Simulation summary

DySc2Bi in Cmcm
functional: r2SCAN
density ρ: 7.24 g/cc
signed distance to the hull of all other phases (positive above): 8 meV per atom
N(EF): 0.57 per eV per atom

BaAg₂Al₃ in C2/m
functional: r2SCAN
orbital-resolved DOS at EF for Ba 5d (eV⁻¹ per Ba atom): 0.63
orbital-resolved DOS at EF for Ag 4d (eV⁻¹ per Ag atom): 0.044
orbital-resolved DOS at EF for Al 3p (eV⁻¹ per Al atom): 0.28

BaPt₃Ga₂ in P6/mmm
functional: r2SCAN
remark: metallic, and in good metals electrons carry most of the heat
PBEsol Wiedemann-Franz electronic thermal conductivity κel at room temperature: 57 W/m·K
B/G: 2.29
longitudinal wave velocity: 4.06 km/s
vt: 2.13 km/s
mean acoustic wave velocity: 2.39 km/s
Debye temperature θD: 266 K
theoretical minimum κL: 0.65 W/m·K

Y₃Co₈Sn₄ in P6₃mc
functional: r2SCAN
compression modulus: 111 GPa